Fr1 K1 Po2 (P-6m2) / r²SCAN+rVV10 / electron density-of-states effective mass 0.38 m_e / N_c at 300 K 5.9e+18 per cm³ / gap to the next-higher conduction band 2.52 eV / valence-band hole effective mass 1.6 m_e / hole density-of-states effective mass 4.9 m_e / effective density of states in the valence band at 300 K 2.7e+20 per cm³
Cd3 Cs1 Li1 O4 (Cm) / r²SCAN / electron density-of-states effective mass 0.28 m_e / N_c at 300 K 3.7e+18 per cm³ / gap to the next-higher conduction band 3.52 eV / valence-band hole effective mass 2.8 m_e / hole density-of-states effective mass 4.0 m_e / effective density of states in the valence band at 300 K 2e+20 per cm³
C13H11NS2 (P-1) / r²SCAN+rVV10 / electron density-of-states effective mass 4.7 m_e / N_c at 300 K 2.5e+20 per cm³ / gap to the next-higher conduction band 0.13 eV / valence-band hole effective mass 2.9 m_e / hole density-of-states effective mass 4.3 m_e / effective density of states in the valence band at 300 K 2.2e+20 per cm³
Cl1 H3 O3 Zn2 (Pnma) / r²SCAN / electron density-of-states effective mass 0.37 m_e / N_c at 300 K 5.5e+18 per cm³ / gap to the next-higher conduction band 2.08 eV / valence-band hole effective mass 2.9 m_e / hole density-of-states effective mass 3.0 m_e / effective density of states in the valence band at 300 K 1.3e+20 per cm³
Ho3 Nb1 O7 (P-1) / r²SCAN / electron density-of-states effective mass 3.9 m_e / N_c at 300 K 2e+20 per cm³ / gap to the next-higher conduction band 0.08 eV
Br2 I2 U1 (C2/c) / r²SCAN+rVV10 / electron density-of-states effective mass 3.3 m_e / N_c at 300 K 1.5e+20 per cm³ / CB1–CB2 separation within the CBM spin channel 0.08 eV / E_CBM(opposite spin) − E_CBM 1.02 eV / valence-band hole effective mass 11 m_e / hole density-of-states effective mass 6.2 m_e
Ba3 O9 Th1 Zr2 (P-3m1) / r²SCAN / electron density-of-states effective mass 1.2 m_e / N_c at 300 K 3.3e+19 per cm³ / gap to the next-higher conduction band 0.00 eV / valence-band hole effective mass 1.3 m_e / hole density-of-states effective mass 2.3 m_e / effective density of states in the valence band at 300 K 8.5e+19 per cm³
Ba2 Np1 Rh1 S6 (C2/m) / r²SCAN / electron density-of-states effective mass 2.8 m_e / N_c at 300 K 1.2e+20 per cm³ / CB1–CB2 separation within the CBM spin channel 0.02 eV / E_CBM(opposite spin) − E_CBM 0.75 eV / valence-band hole effective mass 4.4 m_e / hole density-of-states effective mass 2.8 m_e
C11H12N2O9 (P-1) / r²SCAN+rVV10 / electron density-of-states effective mass 9.1 m_e / N_c at 300 K 6.9e+20 per cm³ / gap to the next-higher conduction band 0.13 eV / valence-band hole effective mass 15 m_e / hole density-of-states effective mass 11 m_e / effective density of states in the valence band at 300 K 9.1e+20 per cm³
Cs1 O6 Po1 Sb1 (Imma) / r²SCAN / electron density-of-states effective mass 0.31 m_e / N_c at 300 K 4.4e+18 per cm³ / gap to the next-higher conduction band 2.80 eV / valence-band hole effective mass 3.0 m_e / hole density-of-states effective mass 5.1 m_e / effective density of states in the valence band at 300 K 2.9e+20 per cm³
BaCdF4 (Cmc21) / r²SCAN / electron density-of-states effective mass 0.60 m_e / N_c at 300 K 1.2e+19 per cm³ / gap to the next-higher conduction band 2.11 eV / valence-band hole effective mass 2.1 m_e / hole density-of-states effective mass 9.2 m_e / effective density of states in the valence band at 300 K 7e+20 per cm³
C14H8Br2 (C2/c) / r²SCAN+rVV10 / electron density-of-states effective mass 5.6 m_e / N_c at 300 K 3.3e+20 per cm³ / gap to the next-higher conduction band 0.08 eV / valence-band hole effective mass 3.3 m_e / hole density-of-states effective mass 4.2 m_e / effective density of states in the valence band at 300 K 2.2e+20 per cm³
SrZnSnSe4 (Ama2) / r²SCAN+rVV10 / electron density-of-states effective mass 1.2 m_e / N_c at 300 K 3.3e+19 per cm³ / gap to the next-higher conduction band 0.30 eV / valence-band hole effective mass 1.1 m_e / hole density-of-states effective mass 2.1 m_e / effective density of states in the valence band at 300 K 7.6e+19 per cm³
O4 V1 Zr1 (I41/a) / r²SCAN+U / electron density-of-states effective mass 2.5 m_e / N_c at 300 K 9.7e+19 per cm³ / CB1–CB2 separation within the CBM spin channel 0.00 eV / E_CBM(opposite spin) − E_CBM 0.82 eV / valence-band hole effective mass 2.4 m_e / hole density-of-states effective mass 1.9 m_e
Al2 Be1 O4 (Pnma) / r²SCAN / electron density-of-states effective mass 0.44 m_e / N_c at 300 K 7.2e+18 per cm³ / gap to the next-higher conduction band 1.70 eV / valence-band hole effective mass 1.8 m_e / hole density-of-states effective mass 2.5 m_e / effective density of states in the valence band at 300 K 9.9e+19 per cm³
Cs2 Cu1 F6 Na1 (Fm-3m) / r²SCAN / electron density-of-states effective mass 6.8 m_e / N_c at 300 K 4.4e+20 per cm³ / CB1–CB2 separation within the CBM spin channel 0.03 eV / valence-band hole effective mass 14 m_e / hole density-of-states effective mass 12 m_e / effective density of states in the valence band at 300 K 1.1e+21 per cm³
Br5 Cd1 Rb3 (I4/mcm) / r²SCAN+rVV10 / electron density-of-states effective mass 0.45 m_e / N_c at 300 K 7.7e+18 per cm³ / gap to the next-higher conduction band 1.02 eV / valence-band hole effective mass 4.9 m_e / hole density-of-states effective mass 3.6 m_e / effective density of states in the valence band at 300 K 1.7e+20 per cm³
Ba3 Hf2 O5 S2 (I4/mmm) / r²SCAN / electron density-of-states effective mass 2.2 m_e / N_c at 300 K 8.4e+19 per cm³ / gap to the next-higher conduction band 0.00 eV / valence-band hole effective mass 1.0 m_e / hole density-of-states effective mass 5.3 m_e / effective density of states in the valence band at 300 K 3e+20 per cm³
Fe1 Mg1 O10 Ti4 (Amm2) / r²SCAN+U / electron density-of-states effective mass 7.1 m_e / N_c at 300 K 4.7e+20 per cm³ / CB1–CB2 separation within the CBM spin channel 0.02 eV / hole density-of-states effective mass 18 m_e / effective density of states in the valence band at 300 K 1.8e+21 per cm³ / separation of the two highest valence bands in the VBM spin channel 1.37 eV
Rb3 S8 Tb3 Zr1 (R-3m) / r²SCAN+rVV10 / electron density-of-states effective mass 0.73 m_e / N_c at 300 K 1.6e+19 per cm³ / gap to the next-higher conduction band 0.19 eV / valence-band hole effective mass 0.87 m_e / hole density-of-states effective mass 2.0 m_e / effective density of states in the valence band at 300 K 7.3e+19 per cm³
F6 Ir1 K2 Na1 (Fm-3m) / r²SCAN / electron density-of-states effective mass 4.0 m_e / N_c at 300 K 2e+20 per cm³ / gap to the next-higher conduction band 0.36 eV / valence-band hole effective mass 9.5 m_e / hole density-of-states effective mass 28 m_e / effective density of states in the valence band at 300 K 3.8e+21 per cm³
Cu1 O3 Ti1 (P-1) / r²SCAN / electron density-of-states effective mass 4.6 m_e / N_c at 300 K 2.5e+20 per cm³ / CB1–CB2 separation within the CBM spin channel 0.11 eV / valence-band hole effective mass 2.5 m_e / hole density-of-states effective mass 4.0 m_e / effective density of states in the valence band at 300 K 2e+20 per cm³
I1 Ir1 O6 Rb1 (P312) / r²SCAN / electron density-of-states effective mass 7.8 m_e / N_c at 300 K 5.5e+20 per cm³ / CB1–CB2 separation within the CBM spin channel 1.51 eV / E_CBM(opposite spin) − E_CBM 1.36 eV / valence-band hole effective mass 3.6 m_e / hole density-of-states effective mass 2.6 m_e
Li1 Mo2 O8 Sb1 (C2/c) / r²SCAN / electron density-of-states effective mass 6.9 m_e / N_c at 300 K 4.5e+20 per cm³ / gap to the next-higher conduction band 0.01 eV / valence-band hole effective mass 2.9 m_e / hole density-of-states effective mass 4.5 m_e / effective density of states in the valence band at 300 K 2.4e+20 per cm³
F6 Rb2 Si1 (Fm-3m) / r²SCAN / electron density-of-states effective mass 0.54 m_e / N_c at 300 K 1e+19 per cm³ / gap to the next-higher conduction band 2.38 eV / valence-band hole effective mass 21 m_e / hole density-of-states effective mass 36 m_e / effective density of states in the valence band at 300 K 5.5e+21 per cm³
tetragonal YOCl (P4/nmm) / r²SCAN / electron density-of-states effective mass 0.56 m_e / N_c at 300 K 1e+19 per cm³ / gap to the next-higher conduction band 0.14 eV / valence-band hole effective mass 1.7 m_e / hole density-of-states effective mass 4.3 m_e / effective density of states in the valence band at 300 K 2.2e+20 per cm³
Cu1 In1 Mn1 Te3 (Cm) / r²SCAN+rVV10 / electron density-of-states effective mass 0.83 m_e / N_c at 300 K 1.9e+19 per cm³ / CB1–CB2 separation within the CBM spin channel 0.11 eV / valence-band hole effective mass 0.72 m_e / hole density-of-states effective mass 1.9 m_e / effective density of states in the valence band at 300 K 6.7e+19 per cm³
Mg4 N4 Ti1 (P-1) / r²SCAN / electron density-of-states effective mass 0.52 m_e / N_c at 300 K 9.4e+18 per cm³ / gap to the next-higher conduction band 0.71 eV / valence-band hole effective mass 3.6 m_e / hole density-of-states effective mass 4.9 m_e / effective density of states in the valence band at 300 K 2.8e+20 per cm³
Lu3 O24 Y13 (C2) / r²SCAN / electron density-of-states effective mass 0.54 m_e / N_c at 300 K 1e+19 per cm³ / gap to the next-higher conduction band 0.51 eV / valence-band hole effective mass 4.8 m_e / hole density-of-states effective mass 6.4 m_e / effective density of states in the valence band at 300 K 4.1e+20 per cm³
Ba3 O9 Sr1 U2 (C2) / r²SCAN+U / electron density-of-states effective mass 6.5 m_e / N_c at 300 K 4.2e+20 per cm³ / CB1–CB2 separation within the CBM spin channel 0.02 eV / hole density-of-states effective mass 32 m_e / effective density of states in the valence band at 300 K 4.6e+21 per cm³ / separation of the two highest valence bands in the VBM spin channel 1.20 eV
C10H15Br2Cl3O (P21) / r²SCAN+rVV10 / electron density-of-states effective mass 5.3 m_e / N_c at 300 K 3e+20 per cm³ / gap to the next-higher conduction band 0.07 eV / valence-band hole effective mass 24 m_e / hole density-of-states effective mass 11 m_e / effective density of states in the valence band at 300 K 8.6e+20 per cm³
CaBi2O(PO4)2 (Pnma) / r²SCAN / electron density-of-states effective mass 3.2 m_e / N_c at 300 K 1.4e+20 per cm³ / gap to the next-higher conduction band 0.00 eV / valence-band hole effective mass 3.0 m_e / hole density-of-states effective mass 4.8 m_e / effective density of states in the valence band at 300 K 2.6e+20 per cm³